Computed values

r²SCAN + spin-orbit coupling run on Li2PO2N in Cmc21, holes (remark: The holes are so heavy that they may hop rather than move in bands, which the calculation assumes) finished: S at carrier concentration 1e+18 cm⁻³ and T = 600 K = 891 μV/K, S at carrier concentration 1e+19 cm⁻³ and T = 600 K = 693 μV/K, S at carrier concentration 1e+20 cm⁻³ and T = 600 K = 494 μV/K, S at carrier concentration 1e+21 cm⁻³ and T = 600 K = 297 μV/K
r²SCAN + spin-orbit coupling run on PtSnTe in Pca21, negative charge carriers (e⁻) (remark: The undoped crystal's own electrons and holes change the coefficient by 10 μV/K or more up to 10¹⁹ per cm³ at 300 K, up to 10²⁰ at 600 K and up to 10²⁰ at 900 K, and the second set's often at heavier doping and lower temperature too. Those values, of which some even have their sign reversed, hang on the gap, and on giving electrons and holes the same relaxation time. r2SCAN usually makes a gap too narrow. HSE06 gives these bands a gap of 0.17 eV) finished: S at carrier concentration 1e+18 cm⁻³ and T = 600 K = 81 μV/K, S at carrier concentration 1e+19 cm⁻³ and T = 600 K = 44 μV/K, S at carrier concentration 1e+20 cm⁻³ and T = 600 K = -130 μV/K, S at carrier concentration 1e+21 cm⁻³ and T = 600 K = -68 μV/K
r²SCAN + spin-orbit coupling run on trigonal Ge2Sb2Te5, p-type transport (remark: The undoped crystal's own electrons and holes change the coefficient by 10 μV/K or more up to 10¹⁸ per cm³ at 300 K, up to 10¹⁹ at 600 K and up to 10²⁰ at 900 K, and the second set's often at heavier doping and lower temperature too. Those values hang on the gap, and on giving electrons and holes the same relaxation time. r2SCAN usually makes a gap too narrow. HSE06 gives these bands a gap of 0.25 eV) finished: S at carrier concentration 1e+18 cm⁻³ and T = 600 K = 122 μV/K, S at carrier concentration 1e+19 cm⁻³ and T = 600 K = 228 μV/K, S at carrier concentration 1e+20 cm⁻³ and T = 600 K = 178 μV/K
r²SCAN + spin-orbit coupling run on Sr5Bi2OS in P4/mmm, negative charge carriers (e⁻) (remark: The undoped crystal's own electrons and holes change the coefficient by 10 μV/K or more up to 10¹⁸ per cm³ at 900 K, and the second set's often at heavier doping and lower temperature too. Those values hang on the gap, and on giving electrons and holes the same relaxation time. r2SCAN usually makes a gap too narrow) finished: S at carrier concentration 1e+18 cm⁻³ and T = 600 K = -467 μV/K, S at carrier concentration 1e+19 cm⁻³ and T = 600 K = -277 μV/K, S at carrier concentration 1e+20 cm⁻³ and T = 600 K = -130 μV/K, S at carrier concentration 1e+21 cm⁻³ and T = 600 K = -69 μV/K
HSE06 + spin-orbit coupling run on BaTa2O3(PO4)2 in R-3m, negative charge carriers (e⁻) finished: S at carrier concentration 1e+18 cm⁻³ and T = 600 K = -613 μV/K, S at carrier concentration 1e+19 cm⁻³ and T = 600 K = -416 μV/K, S at carrier concentration 1e+20 cm⁻³ and T = 600 K = -230 μV/K, S at carrier concentration 1e+21 cm⁻³ and T = 600 K = -138 μV/K
HSE06 + spin-orbit coupling run on BiB2O4F in P32, p-type transport finished: S at carrier concentration 1e+18 cm⁻³ and T = 600 K = 831 μV/K, S at carrier concentration 1e+19 cm⁻³ and T = 600 K = 633 μV/K, S at carrier concentration 1e+20 cm⁻³ and T = 600 K = 434 μV/K, S at carrier concentration 1e+21 cm⁻³ and T = 600 K = 236 μV/K
r²SCAN + spin-orbit coupling run on K3AuSe2 in R-3c, p-type transport (remark: The holes are so heavy that they may hop rather than move in bands, which the calculation assumes) finished: S at carrier concentration 1e+18 cm⁻³ and T = 600 K = 775 μV/K, S at carrier concentration 1e+19 cm⁻³ and T = 600 K = 577 μV/K, S at carrier concentration 1e+20 cm⁻³ and T = 600 K = 378 μV/K, S at carrier concentration 1e+21 cm⁻³ and T = 600 K = 178 μV/K
HSE06 + spin-orbit coupling run on TeOF2 in P21, p-type transport finished: S at carrier concentration 1e+18 cm⁻³ and T = 600 K = 704 μV/K, S at carrier concentration 1e+19 cm⁻³ and T = 600 K = 506 μV/K, S at carrier concentration 1e+20 cm⁻³ and T = 600 K = 310 μV/K, S at carrier concentration 1e+21 cm⁻³ and T = 600 K = 130 μV/K